Calculated properties

crystal, symmetry, theory, remark, result
Tm2CoPa4O14, C2/m, r²SCAN+U, -, unit cell volume 522.1 Å³; number of atoms in the cell 42
seligmannite PbCuAsS3, -, r²SCAN+rVV10, -, unit cell volume 537.1 Å³; number of atoms in the cell 24
KGaGeSeS3, No. 1, r2SCAN, -, cell volume V 194.0 Å³; number of atoms in the cell 7
ScRu3Ge, No. 174, r2SCAN, -, volume of the conventional unit cell 1158 Å³; number of atoms in the cell 75
zinc orthostannate, No. 65, OFR2, -, unit-cell volume (14 atoms) 164.1 Å³; volume per atom 11.72 Å³
C6H4Br2O2S, Pc, rVV10, -, cell volume V (30 atoms) 397.8 Å³
potassium hexachlorotantalate(IV), No. 225, r2SCAN, -, conventional cell volume (36 atoms) 961.0 Å³
Ti3Pt2C2, No. 166, r2SCAN, -, "cell volume (hexagonal axes, 21 atoms) 265.2 Å³; volume per atom 12.63 Å³"
PbTa7O9, No. 123, PBEsol, -, cell volume V 213.4 Å³; number of atoms in the cell 17
rock salt scandium nitride, -, rev-vdW-DF2, -, volume of the unit cell 90.63 Å³; number of formula units Z 4; volume per atom 11.33 Å³
Zn2CdAl2, I4/mmm, vdW-DF-cx, -, volume of the unit cell (10 atoms) 180.2 Å³; volume per atom 18.02 Å³
MoTaW2, No. 99, PBE, -, unit cell volume 65.54 Å³; number of formula units Z 1; volume per atom 16.39 Å³
RbLaSeTe, No. 160, r2SCAN, -, volume of the unit cell (hexagonal axes) 452.0 Å³; number of atoms in the cell 12
NiPdZn2, No. 225, r2SCAN, -, unit-cell volume 205.3 Å³; number of atoms in the cell 16
Zr3Ti2Sn3C, P63/mcm, PBEsol, -, volume of the conventional unit cell 328.5 Å³; number of atoms in the cell 18
CoFe, No. 65, PBEsol, -, cell volume V 43.74 Å³; number of formula units Z 2
BaTa2Nb2O6, No. 123, r2SCAN, -, unit cell volume (Z = 1) 143.2 Å³; volume per atom 13.02 Å³
Y11Mg9Zn4, No. 65, r2SCAN, -, cell volume 1244 Å³; number of formula units Z 2
NiUO4, Imma, r²SCAN+U, -, unit-cell volume (Z = 4) 290.9 Å³; volume per atom 12.12 Å³
LuScO3, Pnma, SevenNet-0 (machine-learned potential), -, volume of the unit cell 242.1 Å³; number of formula units Z 4
Cr4Mo3WN8, P-3m1, PBEsol, doubtful, conventional cell volume 142.1 Å³; number of atoms in the cell 16
h-lutetium manganite, No. 185, SCAN, -, unit cell volume (30 atoms) 353.7 Å³
sodium scandium tetrafluoride, No. 88, r2SCAN, -, conventional cell volume 281.5 Å³; number of formula units Z 4
HfAuMg2, No. 216, SCAN, -, unit-cell volume (Z = 4) 298.6 Å³